Computed values

Within r2SCAN+rVV10, F-43m ZnS(110) on P-4m2 HgCdTe2(100) [zincblende (110)] is found to have a work of separation W$_{sep}$ of 0.260 J/m^2, a minimum distance across the interface d$_{min}$ of 2.64 Å and an interface dipole of 0.410 eV.
Within r2SCAN+rVV10, Pm-3n Nb3Ge(111) on P63mc InN(0001)A (remark: this method failed a lab check: work of separation) is found to have a work of separation W$_{sep}$ of 4.08 J/m^2.
the antimony(0001)/vanadium monoboride (101) interface was studied in r2SCAN+rVV10, where its work of separation W$_{sep}$ equals 1.53 J/m^2, its wetting angle θ equals 0 degrees and its metal–substrate distance equals 1.73 Å.
Within r2SCAN+rVV10, P-6m2 WC(10-10) on Fm-3m TiN(100) is found to have a work of separation W$_{sep}$ of 2.28 J/m^2, a minimum distance across the interface d$_{min}$ of 2.14 Å and a contact potential across the interface of 2.78 eV.
Sr$_3$SnO(110) [Pm-3m] grown on pentatitanium trisilicide (10-10) [P6$_3$/mcm] was studied in r2SCAN+rVV10, where its work of separation W$_{sep}$ equals 1.51 J/m^2, its minimum distance across the interface d$_{min}$ equals 3.02 Å and its contact potential across the interface equals -1.81 eV.
Within r2SCAN+rVV10, the nickel monoaluminide (110)/Ti-ended titanium aluminum carbide 312 (0001) interface is found to have a work of separation W$_{sep}$ of 4.10 J/m^2, an adhesion work (no more than twice the surface energy of the metal) of 4.00 J/m^2, a wetting angle θ of 0 degrees and a metal–substrate distance of 2.31 Å.
titanium dioxide (110) [P4$_2$/mnm] grown on BaAl$_2$Te$_4$(100) [P4/nbm] was studied in r2SCAN+rVV10, where its work of separation W$_{sep}$ equals 0.25 J/m^2, its minimum distance across the interface d$_{min}$ equals 2.88 Å and its interface dipole equals -0.24 eV.
Within r2SCAN+rVV10, cadmium telluride (110) [F-43m] grown on Cu$_2$HgGeS$_4$(110) [I-42m] is found to have a work of separation W$_{sep}$ of 0.39 J/m^2, a minimum distance across the interface d$_{min}$ of 2.49 Å and an interface dipole of -0.51 eV.
Within r2SCAN+rVV10, copper dialuminide (101) [I4/mcm] grown on Ti$_5$Te$_4$(110) [I4/m], fit 2 is found to have a work of separation W$_{sep}$ of 0.910 J/m^2, a minimum distance across the interface d$_{min}$ of 2.54 Å and a contact potential across the interface of 0.844 eV.
Within r2SCAN+rVV10, P63/mmc La(0001) on P63/mmc WSe2(0001) (remark: this method failed a lab check: work of separation) is found to have a work of separation W$_{sep}$ of 1.04 J/m^2.
Within r2SCAN+rVV10, Fm-3m AgBr(110) on I-42d CuGaSe2(110) is found to have a work of separation W$_{sep}$ of 0.688 J/m^2, a minimum distance across the interface d$_{min}$ of 2.54 Å and an interface dipole of 0.00609 eV.
Within r2SCAN+rVV10, Hf$_3$Te$_2$(001) [I4/mmm] grown on zinc selenide (100) [F-43m] (remark: this method failed a lab check: work of separation) is found to have a work of separation W$_{sep}$ of 0.33 J/m^2.
Within r2SCAN+rVV10, the vanadium(110)/magnesium aluminate (001) interface (remark: this method failed a lab check: a work of adhesion's change between two substrates) is found to have a work of separation W$_{sep}$ of 1.23 J/m^2, an adhesion work (no more than twice the surface energy of the metal) of 1.23 J/m^2 and a wetting angle θ of 125 degrees.
lanthanum oxide (0001) [P-3m1] grown on manganese phosphorus trisulfide (001) [C2/m] was studied in r2SCAN+rVV10, where its work of separation W$_{sep}$ equals 0.308 J/m^2, its minimum distance across the interface d$_{min}$ equals 3.09 Å and its interface dipole equals 0.217 eV.
Within r2SCAN+rVV10, NdZn(111) [Pm-3m] grown on BaMg$_2$P$_2$(0001) [P-3m1] (remark: this method failed a lab check: work of separation) is found to have a work of separation W$_{sep}$ of 1.32 J/m^2.
Within r2SCAN+rVV10, tin disulfide (0001) [P-3m1] grown on gallium(II) sulfide (0001) [P6$_3$/mmc] is found to have a work of separation W$_{sep}$ of 0.272 J/m^2, a minimum distance across the interface d$_{min}$ of 3.72 Å and an interface dipole of 0.0125 eV.